O6 Sb1 V1 Y1 [No. 9]
functional: r2SCAN+U
average volume per atom: 12.4 Å3/atom

manganese nickel arsenide (Mn2Ni3As) [No. 166]
functional: r2SCAN meta-GGA
G-modulus: 83.0 GPa
Young's modulus of elasticity: 212 GPa
Poisson's coefficient ν: 0.28
theoretical density: 7.90 g cm⁻³
K: 156 GPa
universal elastic anisotropy index: 0.18

Nb2RhIr3 intermetallic [No. 65]
functional: r2SCAN meta-GGA
G-modulus: 137 GPa
Young's modulus of elasticity: 355 GPa
Poisson's coefficient ν: 0.30
theoretical density: 15.8 g cm⁻³
K: 297 GPa
universal elastic anisotropy index: 0.37

strontium iridium germanide (SrIr2Ge2) [No. 139]
functional: r2SCAN with spin–orbit coupling
remark: The undoped crystal's own electrons and holes change the coefficient by 10 μV/K or more up to 10²¹ per cm³ at 300 K, up to 10²¹ at 600 K and up to 10²¹ at 900 K, and the second set's often at heavier doping and lower temperature too. Those values, of which some even have their sign reversed, hang on the overlap, and on giving electrons and holes the same relaxation time. HSE06 gives these bands no gap
intrinsic Seebeck coefficient at 300 K with DOS scattering: 1 μV/K
intrinsic Seebeck coefficient at 600 K with DOS scattering: 1 μV/K
intrinsic Seebeck coefficient at 900 K with DOS scattering: 1 μV/K